First-principles data

Calculations on HgPbI$_4$ in No. 1 with r²SCAN+rVV10 yield a ρ$_{calc}$ of 6.13 g/cm^3, an energy relative to competing phases of 25 meV per atom and an atomization energy per atom of 2.12 eV atom⁻¹.

Calculations on a 2D sheet of ordered In$_{0.5}$Ga$_{0.5}$Se in No. 164 (N = 3 layers) with PBE+D3(BJ) yield an energy of cleavage of 0.3 J m⁻².

With MS2, we obtain for B2 W$_{0.5}$Mo$_{0.5}$ in No. 221 a density of states within about 0.2 eV of the Fermi energy of 0.493 states/eV per atom and an avg. Fermi velocity v$_F$ of 6.461 10⁵ m/s.

With r2SCAN meta-GGA, we obtain for ZrNiAl2 in Cmcm a shear modulus of 81 GPa and a Young's modulus of 204 GPa.

Calculations on B$_6$Bi in No. 221 with r2SCAN meta-GGA yield a magnetic moment per atom of 0.0 μB/atom.

With r2SCAN meta-GGA, we obtain for Cs$_6$OI$_2$ in No. 225 a ΔH$_f$ of -1.1 eV atom⁻¹.

Calculations on double perovskite PtCoLa$_2$O$_6$ with a test of r²SCAN+U's magnetic order (no splitting calculated) yield a HSE06-calculated average altermagnetic (AM) splitting of opposite-spin bands of 0.000 eV.

With DD-r²SCANH with spin-orbit coupling, we obtain for α-GaLiO$_2$ in No. 166 an energy by which the lowest direct gap exceeds the band gap with the DD-r2SCANH functional of 0.20 eV.

Calculations on LaB$_2$C$_4$ in No. 9 with a learned potential, quasi-harmonic to first order, on a structure that the potential relaxed and DFT didn't yield a mean linear thermal expansivity at 300 K calculated with a machine-learned force field (MLFF) of 2.7 ppm/K, a mean α$_L$ (ML potential, 300–1000 K) of 3.9 ppm/K, a mean Grüneisen constant at 300 K using a machine-learned force field of 0.66 and a thermal pressure coefficient at 300 K from a machine-learning potential of 1.08 MPa/K.

With PET-OMAD-S (machine-learned potential), we obtain for C15 Al$_2$Y a cell volume per atom of 20 Å³/atom.

Calculations on In$_2$Au$_2$La in No. 129 with r2SCAN meta-GGA yield a ρ$_{calc}$ of 10.45 g/cm^3, an atomization energy per atom of 3.79 eV atom⁻¹ and a density of states at the Fermi energy of 0.551 per eV per atom.

Calculations on GeBrF in No. 19 with r²SCAN+rVV10 yield a ΔH$_f$ of -1.3 eV atom⁻¹.